Calculated properties

Calculations on tetragonal ordered Sc4ZrZn0.5Hg0.5 (I4/mmm, tetragonal) (-2% uniaxial strain along [110]) with PBEsol yield a N(E) within ~0.4 eV of EF of 1.338 states/eV per atom, a ΔE vs. the undeformed cell of 2.261 meV atom⁻¹ and a σ (uniaxial, tension positive) of -1.699 GPa.
Calculations on monoclinic Cu2 Ir1 Ni2 Zn2 (C2/m, monoclinic) with r2SCAN yield a Ni 3d contribution to N(EF) in states per eV per Ni atom of 0.78, an Ir 5d contribution to N(EF) in states per eV per Ir atom of 0.94, a Cu 3d contribution to N(EF) in states per eV per Cu atom of 0.11 and a Zn 3d contribution to N(EF) in states per eV per Zn atom of 0.013.
Calculations on tetragonal Ca1 Cu1 Si1 (I41md, tetragonal) with r2SCAN yield a T_vis of a 10 nm film of 37 %, a spectral width of the indefinite-permittivity range of 0.00 eV and a mean ε2 over 800–2500 nm (interband only, no Drude term) of 15.
With r2SCAN, we obtain for a-B21Co55Fe24 (remark: a learned potential made the glass; this method failed its lab check) a vibrational contribution to the thermal conductivity at room temperature of 0.91 W m⁻¹ K⁻¹.